Sr2YIrO6 (P21/c) by r²SCAN → d(log moment)/d(log volume) 0.07, bulk modulus 152 GPa
C15H5BBr6F2N2 (C2/c) by r2SCAN+rVV10 → number of electrons in occupied 2p states per N atom 3.5, mean energy of the filled nitrogen 2p states measured from the valence band edge -6.11 eV, number of electrons in occupied 4p states per Br atom 4.9, mean energy of the filled bromine 4p states measured from the valence band edge -3.08 eV, number of electrons in occupied 2p states per F atom 5.5, mean energy of the filled fluorine 2p states measured from the valence band edge -5.00 eV
Ga3NSb2 (I-4m2) by PBEsol → calculated band-gap energy 0.00 eV
amorphous H39Si22N21C18 at 2.007 g/cm³ by r2SCAN+rVV10 (remark: a learned potential made the glass) → phonon heat capacity Cv(100 K) in the harmonic approximation 0.274 J g⁻¹ K⁻¹, phonon heat capacity Cv(150 K) in the harmonic approximation 0.460 J g⁻¹ K⁻¹, phonon heat capacity Cv(200 K) in the harmonic approximation 0.632 J g⁻¹ K⁻¹, phonon heat capacity Cv(250 K) in the harmonic approximation 0.790 J g⁻¹ K⁻¹, phonon heat capacity Cv(300 K) in the harmonic approximation 0.932 J g⁻¹ K⁻¹, phonon heat capacity Cv(400 K) in the harmonic approximation 1.16 J g⁻¹ K⁻¹
Na2MnGe2S6 (Cc) by HSE06 → calculated minimum direct band gap 3.20 eV
GeS (P21/m), holes by r2SCAN with spin–orbit coupling (remark: The undoped crystal's own electrons and holes change the coefficient by 10 μV/K or more up to 10¹⁹ per cm³ at 600 K and up to 10¹⁹ at 900 K, and the second set's often at heavier doping and lower temperature too. Those values hang on the gap, and on giving electrons and holes the same relaxation time. r2SCAN usually makes a gap too narrow. HSE06 gives these bands a gap of 0.47 eV) → peak thermoelectric power factor per relaxation time at room temperature for a thermopower magnitude of 100 μV/K or more 4.5 ×10¹⁰ W/(m K² s)
YSc3Pd8Sn4 (R-3m) by r²SCAN → average QTAIM charge of Y 1.73 e, average QTAIM charge of Sc 1.63 e, average QTAIM charge of Pd -0.90 e, average QTAIM charge of Sn 0.14 e
ScPtSi (Pnma) by r²SCAN → imaginary dielectric function ε2 (interband only) at 3 eV 11, imaginary dielectric function ε2 (interband only) at 5 eV 10
InGaIrO6 (P-31c) by r²SCAN → Curie–Weiss temperature -461 K
MgHg2S3 (Cmc21) by r2SCAN+rVV10 → Ps 54.5 μC/cm², upper limit of the energy barrier to polarisation reversal 93.9 meV atom⁻¹, upper bound to the double-well depth of the polar distortion 93.9 meV atom⁻¹, upper bound on the theoretical polarization switching field 20.4 MV/cm, energy of the nonpolar reference structure relative to the polar phase 93.9 meV atom⁻¹
TaMnIrAl (F-43m), +0.75% strain applied along the [111] axis by optPBE-vdW → lowest zone-centre optic mode frequency (negative when imaginary) 159.1 cm⁻¹
TaNbCu3In3 (P4mm) by PET-OMAD-S (machine-learned potential) → lowest zone-centre optic mode frequency (negative when imaginary) 56.19 cm⁻¹
Ni(VO)2(PO4)2 (P21/c) by r2SCAN+U → number of electrons in occupied 2p states per O atom 5.0, mean energy of the filled oxygen 2p states measured from the valence band edge -4.14 eV
Be2MnBr6 (Ibam) by r2SCAN+U+rVV10 → principal EFG component Vzz at the Be site -0.094 ×10²¹ V/m², EFG asymmetry parameter η at the Be site 0.64, absolute value of eQV_zz/h at the beryllium nucleus 0.120 MHz, highest ν_NQR(Be) 0.064 MHz, principal EFG component Vzz at the Mn site 1.93 ×10²¹ V/m², EFG asymmetry parameter η at the Mn site 0.82
BaTh(PO4)2 (C2) by r²SCAN → P–O nearest-neighbor distance 1.51 angstrom, Th–O nearest-neighbor distance 2.34 angstrom, Ba–O nearest-neighbor distance 2.73 angstrom
Y4Si2O7S3 (I41/amd), sulfur antisite on the oxygen site, Wyckoff site 8e at 0, 0.25, 0.15, growth conditions giving the lowest defect formation energy by r2SCAN with HSE06 band edges → E_form at the VBM (q = 0) 1.95 eV, E_form at the VBM (q = -1) 5.67 eV, E_form at the VBM (q = -2) 8.65 eV
Heusler TmPd2Sn by r²SCAN → average QTAIM charge of Tm 1.65 e, average QTAIM charge of Pd -0.86 e, average QTAIM charge of Sn 0.07 e
PdPt4S8 (R-3m) by r²SCAN → position of the reflectivity dip 720 nm, minimum reflectance of the dip 35 %
CaZnO2 (R-3m) by rigid-ion Morse (force field) (remark: doubtful: it relaxed to a cell whose proportions differ from the given one's by over 8%) → lowest zone-centre optic mode frequency (negative when imaginary) -109.8 cm⁻¹
InGaPSb (P3m1), under +4.5% shear between [0001] and [1-100] by HSE06 → lowest zone-centre optic mode frequency (negative when imaginary) 48.78 cm⁻¹
La7Mg (Fm-3m) by r²SCAN (remark: metallic, and in good metals electrons carry most of the heat) → B/G 1.49, speed of sound (longitudinal) 2.89 km/s, transverse speed of sound 1.72 km/s, average sound velocity 1.90 km/s, θD 173 K, κph,min 0.33 W m⁻¹ K⁻¹
SrTiO3 glass, fluorine-for-oxygen substitution by HSE06 (remark: this method missed its lab check; a learned potential made the glass) → 1σ site-to-site variation in the vertical trap level above EV, charge state change 0 to +1 0.18 eV
Rb3Sc(OH)6 (R-3c), hole transport by r2SCAN with spin–orbit coupling (remark: The holes are so heavy that they may hop rather than move in bands, which the calculation assumes) → Seebeck coefficient S at room temperature and doping concentration 1e+18 cm⁻³ 792 uV/K, Seebeck coefficient S at room temperature and doping concentration 1e+19 cm⁻³ 594 uV/K, Seebeck coefficient S at room temperature and doping concentration 1e+20 cm⁻³ 396 uV/K, Seebeck coefficient S at room temperature and doping concentration 1e+21 cm⁻³ 200 uV/K
Ba3CuSi2 (Pnma) by r²SCAN → number of electrons in occupied 5p states per Ba atom 6.0, EF-referenced center of mass of the occupied Ba 5p partial DOS -13.72 eV, number of electrons in occupied 3d states per Cu atom 9.8, EF-referenced center of mass of the occupied Cu 3d partial DOS -2.81 eV, number of electrons in occupied 3p states per Si atom 4.0, EF-referenced center of mass of the occupied Si 3p partial DOS -1.09 eV
EuSnSeTe (I-4m2) by MACE-MPA-0 (machine-learned potential) → V/N 31.6 Å³ per atom
ZrV2O7 (Pa-3) by r2SCAN+U → net spin moment 0.00 μ_B/atom
Si3C (P-3m1) by HSE06 → lowest zone-centre optic mode frequency (negative when imaginary) 89.23 cm⁻¹
MgGa2Te2Se2 (P1) by r2SCAN+rVV10 and r2SCAN → average ħω_LO 29 meV
Sr2RuInN (P4/mmm) by r²SCAN → V/N 22.9 Å³ per atom
AuScS2 (R-3m), temperature: 600, bands: hse06, carriers: holes, doping: 19 by phonons at Γ and the response to a field (r2SCAN) → static dielectric constant used in AMSET 12.1, effective polar optical phonon energy ħω_po 41 meV
Sr3IrZn (Pmmn) by r²SCAN → unscreened plasma energy of the conduction electrons 3.22 eV, lowest bare plasma energy over all polarisations 2.57 eV, energy of the lowest-lying plasmon 7.29 eV, αs (opaque sample) 49 %, daylight transmission at 10 nm thickness 40 %, spectral width of the hyperbolic regime 0.00 eV
Li2NiCl5 (Cmcm) by r2SCAN+U+rVV10 → principal EFG component Vzz at the Li site -0.088 ×10²¹ V/m², EFG asymmetry parameter η at the Li site 0.92, absolute value of eQV_zz/h at the lithium nucleus 0.085 MHz, highest ν_NQR(Li) 0.048 MHz, principal EFG component Vzz at the Ni site 1.83 ×10²¹ V/m², EFG asymmetry parameter η at the Ni site 0.04